Calculated properties

Task: estimate the the study of a defect in HSE06 (with r²SCAN+rVV10's lattice and size correction) result for H at an interstitial site in rhombohedral Ge2P2Se6 (R-3, rhombohedral).
Answer: defect's donor level by HSE06, below the conduction-band bottom 1.11 eV, defect's acceptor level by HSE06, above the valence-band top 0.48 eV, defect's deepest level by HSE06, from the nearer band edge 0.48 eV and formation energy of interstitial H⁺ at the valence-band top, from H2 gas, by HSE06 0.92 eV

Q: What does the study of a defect in HSE06 (with r²SCAN's lattice and size correction) give for a Ga dopant on a Ca site in orthorhombic CaO7Ti3 (Pnma, orthorhombic)?
A: The defect's donor level by HSE06, below the conduction-band bottom is 0.99 eV and the defect's deepest level by HSE06, from the nearer band edge is 0.99 eV.